First-principles data

Mg2SiO4 in Fd-3m by PET-OMAD-S+D3(BJ) (machine-learned potential) -> unit-cell volume (56 atoms) 518.6 Å³, volume per atom 9.261 Å³
MgGeN2 in Pmc21 by DFT-r2SCAN -> unit-cell volume 93.52 Å³, number of formula units Z 2, volume per atom 11.69 Å³
MgSnO2 in P4mm by DFT (LDA) -> unit-cell volume 67.56 Å³, number of formula units Z 1
Mg2TeSe in P-6m2 by DFT-PBEsol -> unit cell volume 92.19 Å³, number of formula units Z 1, volume per atom 23.05 Å³
Sc2RuCu in P4/mmm by DFT-r2SCAN -> cell volume 66.84 Å³, number of atoms in the cell 4
Hg3Cd2Te5 in R-3m by DFT-PBEsol -> unit cell volume (hexagonal axes) 815.3 Å³, number of formula units Z 3
NbVGeC in P63mc by DFT-r2SCAN -> unit cell volume (Z = 2) 104.6 Å³
defect chalcopyrite HgIn2Se4 by r²SCAN+rVV10 -> unit cell volume (Z = 2) 399.8 Å³
CaInTeI2 in P-3m1 by r²SCAN+rVV10 -> unit cell volume 382.9 Å³, number of formula units Z 2
BaNiF4 in Cmc21 by r²SCAN+U -> cell volume 350.2 Å³, number of formula units Z 4
ordered Hf0.5Zr0.5N in P-6m2 by PET-MAD-S 1.6 (machine-learned potential) -> unit cell volume (4 atoms) 47.08 Å³, volume per atom 11.77 Å³
RbSbO3 in P-31c by DFT-r2SCAN -> unit cell volume (20 atoms) 332.8 Å³
Ag14RhI3F12 in C2/m by DFT-r2SCAN -> volume of the conventional unit cell (60 atoms) 985.8 Å³, volume per atom 16.43 Å³
B4As3P in Pmc21 by DFT-r2SCAN -> unit cell volume (32 atoms) 420.5 Å³
LiSiGeAs3 in Cc by DFT-HSE06 -> unit cell volume (Z = 4) 532.2 Å³, volume per atom 22.18 Å³
YSc2GaN in P4/mmm by r²SCAN+rVV10 -> volume of the conventional unit cell (Z = 1) 90.91 Å³